## TmPd5As (space group P4/mmm)
DFT-r2SCAN results
cell volume V (Z = 1): 116.0 Å³

## InAlPAs (space group Pmm2)
MACE-MPA-0 (machine-learned potential) results
cell volume V: 99.03 Å³
number of formula units Z: 1

## Pr2Co2Al (space group C2/c)
DFT-r2SCAN results
cell volume V (20 atoms): 414.2 Å³

## Pb2B2O5 (space group P-1)
DFT-PBEsol results
cell volume V (Z = 2): 250.2 Å³

## CuHg3Br7 (space group R-3)
r2SCAN+rVV10 results
cell volume V (hexagonal axes): 1854 Å³
number of formula units Z: 6
volume per atom: 28.09 Å³

## zinc-blende SiGe (space group F-43m)
DFT-r2SCAN results
cell volume V: 171.3 Å³
number of formula units Z: 4

## NaBeF3 (space group C2/c)
r2SCAN+rVV10 results
cell volume V: 229.4 Å³
number of atoms in the cell: 20

## KNa3Mg4(BO3)4 (space group R3)
DFT-r2SCAN results
cell volume V (hexagonal axes, 72 atoms): 853.9 Å³